DFT-r2SCAN predicts that Ag1 Au1 Ca1 Pd1 (space group I-4m2, #119) has an average Bader charge of Ca of 1.37 e, an average Bader charge of Pd of -0.47 e, an average Bader charge of Ag of -0.17 e and an average Bader charge of Au of -0.73 e. DFT-r2SCAN predicts that Rb2KZrSeClF4 (space group I4mm) has a bulk modulus K of 24 GPa. DFT-r2SCAN predicts that KHg2 (space group Imma) has a bulk modulus K of 16 GPa. DFT-HSE06 predicts that interstitial H in SrAl2GeO6 (space group C2/c) has a transition level (+/−) above E_v of 4.22 eV and a transition level (+/−) below E_c of 1.39 eV. DFT-r2SCAN predicts that Al1 Fe3 Ti2 (space group P4/mmm, #123) has an average interband ε₂ between 800 and 2500 nm of 12. r2SCAN+rVV10 with HSE06 band edges predicts that a Te vacancy in Mg3 Se2 Te1 (space group Cc, #9) (in the growth that favours it most) (remark: further charges may be stable) has an E_form (E_F at midgap) of 1.71 eV. HSE06+SOC predicts that electrons in ordered Mg0.25Hg0.5Cd0.25Te (space group I-42m, #121) has a Seebeck coefficient at 900 K and a carrier concentration of 1e+18 cm⁻³ of -330 μV K⁻¹ and a Seebeck coefficient at 900 K and a carrier concentration of 1e+19 cm⁻³ of -158 μV K⁻¹. DD-PBE0 gives Y6TaNbO14 (space group C2/m) a calculated width of the largest electronic gap close to E_F of 5.287 eV and a calculated energy separation between the highest filled and lowest empty states of 5.287 eV. r2SCAN shifted to the HSE06 gap predicts that Al1 Cd1 F6 Tl1 (space group Imma, #74) has a real part of the refractive index for E ∥ a at 589 nm of 1.61, a RI at 589 nm (along b) of 1.60 and a n_c(589 nm) of 1.61. r2SCAN+U gives O9 P2 V2 (space group Pnma, #62) a distance to the convex hull of 64 meV per atom and a ρ of 3.13 g/cm³. DFT-r2SCAN predicts that Pd6Au2Sb (space group C2/m) has an average interband ε₂ between 800 and 2500 nm of 57. r2SCAN+rVV10 gives Cu2 Mn1 Se2 Sn1 Te2 (space group C2, #5) an antiferromagnetic transition temperature of 31 K, a magnetic transition temperature (MFA) of 45 K, a θ_CW of -71 K and a magnon bandwidth W of 6.0 meV. DFT-PBEsol predicts that CaScPd2 (space group P4/mmm) has a bulk resistivity at room temperature of 8.8 uOhm cm. r2SCAN+rVV10 gives the (1 3 0) As2 Rb2 Si1 surface (space group Ibam, #72) (Rb termination above As and As) a calculated surface electronic gap of 1.14 eV. r2SCAN+D3(BJ) predicts that Br6 H1 Os1 (space group C2/m, #12) (at 8 GPa) has a V/N of 21.0 Å³ per atom. DFT-r2SCAN predicts that O10 Re2 Yb3 (space group C2/m, #12) has an electric field gradient (EFG) V_zz at rhenium nuclei of 15.8 ×10²¹ V/m², an electric field gradient asymmetry η at the rhenium nucleus of 0.49, an absolute value of eQV_zz/h at the rhenium nucleus of 742 MHz and a Re NQR frequency ν_NQR (highest line) of 213 MHz. RPA@PBEsol predicts that MnWN2 (space group P63/mmc) (remark: doubtful: it includes the strain energy of another functional's geometry) has a ΔH_f of -0.34 eV per atom. DFT-r2SCAN predicts that Ca2 Ir3 Rh1 Si4 (space group P-4m2, #115) has a mean atoms-in-molecules (AIM) basin volume for Ca of 12.4 Å3, a mean atoms-in-molecules (AIM) basin volume for Rh of 19.4 Å3, a mean atoms-in-molecules (AIM) basin volume for Ir of 25.6 Å3 and a mean atoms-in-molecules (AIM) basin volume for Si of 11.5 Å3. r2SCAN+rVV10 with HSE06 band edges predicts that an Ag vacancy in Ag3 Nb1 S4 (space group P-43m, #215) has a number of unpaired electrons (q = 0) of 1 and a number of unpaired electrons (q = -1) of 0.00. DFT-HSE06 gives O6 Se1 Te1 (space group R-3, #148) a calculated smallest valence-to-conduction band gap at the same k-point of 2.654 eV. r2SCAN+SOC predicts that Bi2 Cl1 Dy1 O4 (space group P4/mmm, #123) has an intrinsic thermopower at 900 K with a scattering rate proportional to the density of states of -947 μV K⁻¹. DFT-r2SCAN gives B2 La1 Li1 O6 Rb2 (space group P21/c, #14) (at 300 K) a cutoff frequency for 50% of the phonon heat transport in 100 nm grains of 39 cm^-1 and a cutoff frequency for 90% of the phonon heat transport in 100 nm grains of 273 cm^-1. DFT-r2SCAN gives VCuGaAl (space group Pmmm) a C11 of 245 GPa, a C12 of 107 GPa, a C13 of 92.8 GPa, a C22 of 257 GPa, a C23 of 91.7 GPa and a C33 of 258 GPa. r2SCAN+U+rVV10 gives Br6 Fe1 Pt1 (space group C2/c, #15) a Pt–Br nearest-neighbor distance of 2.48 angstrom and a Fe–Br nearest-neighbor distance of 2.61 angstrom.